Tm4As3S3 (P4mm) was studied in r²SCAN (remark: 4f moments left out), where its total magnetic moment per formula unit equals 0.00 μB. U3O6F (#2) was studied in r²SCAN, where its magnetic moment equals 5.0 μB/formula unit. Au8CuCo (#65) was studied in r²SCAN (remark: not the ground state), where its total magnetic moment equals 1.88 μB/formula unit. Within r²SCAN, Zr36Ge17SbN18 (#187) is found to have a total spin moment per formula unit of 0.00 μB. Within r²SCAN, LaBe2P2 (I4/mmm) is found to have a net magnetic moment of 0.00 μB/formula unit. CrCe2N3 (#71) was studied in r²SCAN, where its total magnetic moment equals 0.00 μB per formula unit. Within WC, K2MoOF5 (I4mm) (remark: another spin order may be lower) is found to have a magnetic moment of 1.00 μB/formula unit. WIrCo2 (Cmcm) was studied in PBEsol+SOC (remark: other calculations of this phase find no net moment), where its net magnetic moment equals 0.51 μB per formula unit. Within r²SCAN, Sc6Ge (#162) is found to have a magnetic moment per formula unit of 0.00 μB. Within HSE06+D3, CaCu5-type lanthanum pentanickel is found to have a magnetic moment per formula unit of 1.6 μB. Within HSE06, Pb2VMo2Se10 (P-3m1) (remark: another spin order may be lower) is found to have a net moment per formula unit of 0.90 μB. Within r²SCAN+rVV10, RaCs4SbBr3 (#160) is found to have a magnetic moment of 0.00 μB per formula unit. Within MS1, Co4RhNb (#216) is found to have a net magnetic moment of 6.42 μB per formula unit. Ga2Te5 (digallium pentatelluride) (#87) was studied in r²SCAN, where its total magnetic moment per formula unit equals 0.00 μB. Within r²SCAN, AlNiTh (#189) is found to have a total magnetic moment of 0.00 μB/formula unit. Within PBE, NaI (sodium iodide) (#216) is found to have a net magnetic moment of 0.00 μB per formula unit. CuNiRh (#99) was studied in PBEsol+SOC (remark: another spin order may be lower), where its net magnetic moment equals 1.08 μB per formula unit. NiMgKO6I (#149) was studied in mBJ, where its magnetic moment equals 2.0 μB/formula unit. NiBeCl (#129) was studied in r²SCAN+rVV10 (remark: the magnetic order is undecided), where its total spin moment per formula unit equals 0.2 μB. Mg2SrN2 (#164) was studied in HSE06, where its magnetic moment per formula unit equals 0.00 μB. Within r²SCAN, Ac2La6O10NF (#10) is found to have a total spin moment of 0.00 μB/formula unit. CrNiBaS3 (#63) was studied in r²SCAN, where its total magnetic moment per formula unit equals 2.00 μB. SnZrSiO6 (#12) was studied in r²SCAN+rVV10, where its total spin moment equals 0.00 μB per formula unit. Ni2Co2Pt4Mn (#71) was studied in HSE06 (remark: another spin order may be lower), where its net magnetic moment equals 11.73 μB per formula unit.